Formula  Symmetry  Case  Theory  Result
tungsten tetrachloride (WCl₄)  Fdd2  transition: Néel  r2SCAN+U+rVV10 fit to orders  molecular-field Néel point (fit to ordered spin states) 83 K; Weiss constant from a fit to ordered spin states -99 K; spin-wave bandwidth from exchange constants fitted to magnetic orderings 22 meV; magnon velocity from energy mapping 9.4 km/s
CoF₆Tl  P1̄  transition: Néel  r2SCAN+U fit to orders, mean field  molecular-field Néel point (fit to ordered spin states) 22 K